First-principles data

formula; space group; case; functional; remark; result
PdIrV₆; No. 200; -; r²SCAN; -; bulk modulus K 234 GPa
ordered W₀.₅Mo₀.₅Se₂; No. 187; H interstitial, in the growth limit that most favours this defect; r2SCAN+rVV10 with HSE06 band edges; further charges may be stable; formation energy with the Fermi level at midgap 1.60 eV
cadmoselite (CdSe); -; -; vdW-DF3-opt2; without LO-TO splitting; highest-frequency Γ mode without LO–TO splitting 181 cm⁻¹
Lu₂Ge₂O₅; No. 164; -; r²SCAN; doubtful: it includes the strain energy of another functional's geometry; ΔE_f -2.23 eV/atom
GaY₃Se₆; No. 36; -; r2SCAN+rVV10; -; "elastic stiffness C11 123 GPa; elastic stiffness C12 33.8 GPa; elastic stiffness C13 36.8 GPa; elastic stiffness C22 102 GPa; elastic stiffness C23 29.3 GPa; elastic stiffness C33 117 GPa"
Sr5GaGe2; I4/mcm; -; r²SCAN; -; "occupation n_4s per Ga atom 1.7; occupied Ga 4s band center relative to the Fermi level -5.48 eV; occupation n_4p per Ga atom 3.3; occupied Ga 4p band center relative to the Fermi level -0.80 eV; occupation n_4s per Ge atom 1.7; occupied Ge 4s band center relative to the Fermi level -7.65 eV"
AlCo₄Ge₃; No. 146; -; r2SCAN+DMFT at 600 K with a fixed double counting; -; "share of the density of states projected onto magnetic ions at the poorer gap edge in dynamical mean-field theory (0 if there is no gap or a wide band sets it) 0.00 %; mean persistent Co moment (DMFT) 0.24 Bohr magnetons"
CoTaB₃; No. 63; -; r²SCAN; -; bulk modulus K 314 GPa
C₁₄H₁₈N₄O₂; No. 2; -; r2SCAN+rVV10; -; "conduction-band density-of-states effective mass 15 m_0; N_c at 300 K 1.4e+21 cm⁻³; energy separation to the next conduction band 0.00 eV; hole eff. mass 10 m_0; m_h* (DOS) 8.8 m_0; VB effective density of states at 300 K 6.5e+20 cm⁻³"
AgHf₂N; No. 63; -; r²SCAN; -; "elastic stiffness C11 321 GPa; elastic stiffness C12 68.4 GPa; elastic stiffness C13 103 GPa; elastic stiffness C22 245 GPa; elastic stiffness C23 117 GPa; elastic stiffness C33 318 GPa"
Mo₃C₂; No. 167; -; r²SCAN; -; "EFG V_zz (Mo) 6.52 ×10²¹ V/m²; η of the EFG at Mo 0.64; magnitude of the Mo quadrupole coupling constant 3.47 MHz; highest zero-field quadrupole resonance frequency of the Mo nuclei 0.973 MHz; EFG V_zz (C) 0.25 ×10²¹ V/m²; η of the EFG at C 0.00"
PtFeV₂; No. 123; -; r²SCAN; -; ρλ figure of merit along the worst transport axis 35.3 ×10⁻¹⁶ Ω m²
Au7P10I; P-31m; -; r2SCAN with spin–orbit coupling; The undoped crystal's own electrons and holes change the coefficient by 10 μV/K or more up to 10¹⁸ per cm³ at 600 K and up to 10¹⁹ at 900 K, and the second set's often at heavier doping and lower temperature too. Those values, of which some even have their sign reversed, hang on the gap, and on giving electrons and holes the same relaxation time. r2SCAN usually makes a gap too narrow. HSE06 gives these bands a gap of 0.83 eV; "undoped Seebeck coefficient α at 300 K (scattering rate ∝ DOS) -921 μV K⁻¹; undoped Seebeck coefficient α at 600 K (scattering rate ∝ DOS) -490 μV K⁻¹; undoped Seebeck coefficient α at 900 K (scattering rate ∝ DOS) -335 μV K⁻¹"
Mg5SSe4; Immm; at 6 GPa; HSE; -; theoretical E_g 2.85 eV
C₁₄H₂₈CoN₂O₁₂; No. 2; -; r2SCAN+U+rVV10; -; ΔE_f -0.63 eV/atom
NaCs₂As₃O₉; No. 146; (31̄2̄1) surface; r²SCAN; -; E_surf 0.25 J/m2